Simulation summary

At the PBEsol level, orthorhombic MoNb$_2$O$_8$ (Cmm2, No. 35) shows a unit cell volume (Z = 2) of 305.5 Å³ and a volume per atom of 13.89 Å³.
At the AM05 level, rock-salt LaSb shows a unit cell volume of 269.5 Å³, a number of formula units Z of 4 and a volume per atom of 33.69 Å³.
At the r2SCAN+D4 level, rhombohedral Cd$_3$Hg$_2$S$_4$Se (R3m, No. 160) shows a unit cell volume (hexagonal axes) of 780.5 Å³ and a number of atoms in the cell of 30.
At the HSE06 level, monoclinic LaBO$_3$ shows a unit cell volume (10 atoms) of 128.6 Å³ and a volume per atom of 12.86 Å³.
At the rev-vdW-DF2 level, GaBNAs (P3m1) shows a unit cell volume (Z = 1) of 56.90 Å³.
According to r2SCAN, CeRhIn5 (P4/mmm) has a unit cell volume (7 atoms) of 165.6 Å³.
At the HSE06 level, rhombohedral Zn$_3$CdSe$_3$Te (R3m, No. 160) shows a unit cell volume (hexagonal axes) of 623.9 Å³ and a number of formula units Z of 3.
According to r2SCAN+D4, orthorhombic BeBr$_2$ (Ibam, No. 72) has a unit cell volume of 322.1 Å³ and a number of atoms in the cell of 12.
According to r2SCAN+rVV10, tetragonal PdHgRb$_2$Cl$_6$ (I4/m, No. 87) has a unit cell volume (20 atoms) of 554.8 Å³.
According to r2SCAN, SmCo2Ge2 (I4/mmm) has a unit cell volume of 162.7 Å³ and a number of formula units Z of 2.
At the PBE level, Y3ScO6 (R-3) shows a unit cell volume (hexagonal axes) of 862.6 Å³ and a number of formula units Z of 6.
According to SevenNet-l3i5 (machine-learned potential), monoclinic MnHgSSe (Cm, No. 8) has a unit cell volume (Z = 4) of 419.7 Å³.
According to SevenNet-l3i5+D3(BJ) (machine-learned potential), rhombohedral GeSi$_4$C$_5$ (R3m, No. 160) has a unit cell volume (hexagonal axes) of 319.0 Å³ and a number of formula units Z of 3.
According to MACE-MPA-0 (machine-learned potential), tetragonal OsZnSrO$_4$ (I4mm, No. 107) has a unit cell volume of 186.8 Å³ and a number of formula units Z of 2.
At the r2SCAN+U level, Ba2NiPtO6 (P21/m) shows a unit cell volume (Z = 2) of 288.4 Å³.
At the LDA level, CsRbPdC2 (P3m1) shows a unit cell volume of 129.1 Å³, a number of atoms in the cell of 5 and a volume per atom of 25.81 Å³.
According to r2SCAN, orthorhombic In$_3$B$_2$As$_5$ (Imm2, No. 44) has a unit cell volume (20 atoms) of 433.5 Å³.
According to r2SCAN, cubic GeO (P2$_1$3, No. 198) has a unit cell volume (Z = 4) of 115.2 Å³ and a volume per atom of 14.39 Å³.
At the r2SCAN+rVV10 level, orthorhombic PbS (Cmcm, No. 63) shows a unit cell volume (8 atoms) of 207.1 Å³.
At the PET-MAD-S 1.6 (machine-learned potential) level, Na3Ag5Se4 (P-43m) shows a unit cell volume of 274.0 Å³ and a number of formula units Z of 1.
At the r2SCAN level, SrAu6Al (P4/mmm) shows a unit cell volume (8 atoms) of 167.4 Å³.
At the PBE level, Cu2ZnSnS4 (I-4) shows a unit cell volume (16 atoms) of 330.8 Å³.
According to PBEsol, monoclinic BeAs$_2$ (C2/c, No. 15) has a unit cell volume (Z = 16) of 901.4 Å³.
According to PET-OMAD-S (machine-learned potential), cubic MoV$_2$Ti (Fm$\bar{3}$m, No. 225) has a unit cell volume (16 atoms) of 226.8 Å³.
At the r2SCAN level, triclinic RuAg$_4$O$_5$ (P$\bar{1}$, No. 2) shows a unit cell volume (20 atoms) of 269.0 Å³.
At the vdW-DF-cx level, trigonal La$_2$GeI$_2$ (P$\bar{3}$m1, No. 164) shows a unit cell volume (5 atoms) of 183.6 Å³.
At the r2SCAN level, orthorhombic Sn$_5$Au$_6$Ce$_3$ (Pmmn, No. 59) shows a unit cell volume (Z = 2) of 653.0 Å³ and a volume per atom of 23.32 Å³.
According to SevenNet-0 (machine-learned potential), gamma-MnS (remark: not the ground state) has a unit cell volume of 90.28 Å³ and a number of formula units Z of 2.
According to r2SCAN+rVV10, bismite (Bi$_2$O$_3$) has a unit cell volume (Z = 4) of 325.2 Å³.
According to PBEsol, orthorhombic ZnMgLi$_2$Cs$_2$S$_4$ (C222, No. 21) has a unit cell volume of 462.8 Å³, a number of formula units Z of 2 and a volume per atom of 23.14 Å³.
At the HSE06 level, rhombohedral ordered Ba0.5Ca0.5CO3 (R3) shows a unit cell volume (hexagonal axes) of 425.4 Å³ and a number of atoms in the cell of 30.
At the SevenNet-l3i5 (machine-learned potential) level, tetragonal Ba$_4$F$_4$BrClI$_2$ (I4mm, No. 107) shows a unit cell volume of 690.4 Å³ and a number of formula units Z of 2.